Simulation summary

Crystal	Symmetry	Method	Result
Cu₂GaTe₃	Cc, no. 9	r²SCAN	shear modulus 21 GPa; Young's modulus 55 GPa
ScHf₂Pd₄Si₄	Immm, no. 71	r²SCAN	shear modulus 84.9 GPa; Young's modulus 218 GPa; Poisson ratio 0.28; density 8.83 g/cm³; hydrostatic bulk modulus 168 GPa; universal anisotropy index 0.07